formula	space group	system	theory	result
V2Sn	I4/mmm	+1% biaxial strain in the (100) plane	GGA-PBEsol	wavenumber of the lowest-lying optical phonon at the Brillouin zone centre (negative if imaginary) 172.4 cm^-1
Ba₂SrAlO	P4/mmm	-	GGA-PBEsol	wavenumber of the lowest-lying optical phonon at the Brillouin zone centre (negative if imaginary) 48.36 cm^-1
Ga₂AlNSb₂	Imm2	-	LDA	wavenumber of the lowest-lying optical phonon at the Brillouin zone centre (negative if imaginary) 44.62 cm^-1
rubidium calcium hydride (RbCaH₃)	Pm3̄m	-	PET-MAD-S 1.6 (machine-learned potential)	wavenumber of the lowest-lying optical phonon at the Brillouin zone centre (negative if imaginary) 112.0 cm^-1
CuGa₂AsS₂	I4̄m2	-	LDA	wavenumber of the lowest-lying optical phonon at the Brillouin zone centre (negative if imaginary) 69.86 cm^-1
Mo₃Ir	Pm3̄n	-	HSEsol	wavenumber of the lowest-lying optical phonon at the Brillouin zone centre (negative if imaginary) 83.02 cm^-1
BaCF	C2/m	(001) biaxial strain, ε_∥ = +2.4%, ε_⊥ = 0	GGA-PBEsol	wavenumber of the lowest-lying optical phonon at the Brillouin zone centre (negative if imaginary) 52.90 cm^-1; average electronic part of the relative permittivity 2.939; directionally averaged long-wavelength refractive index 1.714
YRh	P6₃/mmc	-	HSE	wavenumber of the lowest-lying optical phonon at the Brillouin zone centre (negative if imaginary) 120.4 cm^-1
Ca2WO5	C2	-	GGA-PBEsol	wavenumber of the lowest-lying optical phonon at the Brillouin zone centre (negative if imaginary) 152.9 cm^-1; average electronic part of the relative permittivity 3.718; directionally averaged long-wavelength refractive index 1.928
FrBe2BO3F2	R32	+2% biaxial strain in the (0001) plane, other dimensions held	GGA-PBEsol	wavenumber of the lowest-lying optical phonon at the Brillouin zone centre (negative if imaginary) 58.50 cm^-1; average electronic part of the relative permittivity 2.394; directionally averaged long-wavelength refractive index 1.547; n_e − n_o -0.067
SrPbSe₂	R3̄m	-	GGA-PBEsol	wavenumber of the lowest-lying optical phonon at the Brillouin zone centre (negative if imaginary) 56.46 cm^-1; average electronic part of the relative permittivity 8.580; directionally averaged long-wavelength refractive index 2.929
AgHg₂AlSe₄	I4̄2m	-	PET-OMAD-S (machine-learned potential)	wavenumber of the lowest-lying optical phonon at the Brillouin zone centre (negative if imaginary) 21.27 cm^-1; lattice thermal conductivity at 300 K, averaged over x, y and z 0.564 W m-1 K-1; lattice thermal conductivity perpendicular to the c axis at 300 K 0.599 W m-1 K-1; lattice thermal conductivity κ_L along c at 300 K 0.494 W m-1 K-1; directionally averaged lattice thermal conductivity at 300 K without isotope scattering 0.564 W m-1 K-1
WPt	Pmma	-	PET-OMAD-S (machine-learned potential)	wavenumber of the lowest-lying optical phonon at the Brillouin zone centre (negative if imaginary) 79.02 cm^-1
zinc hexafluorozirconate (ZnZrF₆)	R3̄	+0.8% [0001] uniaxial strain	r²SCAN	wavenumber of the lowest-lying optical phonon at the Brillouin zone centre (negative if imaginary) 14.77 cm^-1; average electronic part of the relative permittivity 2.116; directionally averaged long-wavelength refractive index 1.455; n_e − n_o 0.006
Mg₂AgInSe₄	I4̄2m	-	r²SCAN	wavenumber of the lowest-lying optical phonon at the Brillouin zone centre (negative if imaginary) 46.50 cm^-1; average electronic part of the relative permittivity 5.593; directionally averaged long-wavelength refractive index 2.365
MoO₂I₂	C2/c	P = 6 GPa	rVV10	wavenumber of the lowest-lying optical phonon at the Brillouin zone centre (negative if imaginary) 49.65 cm^-1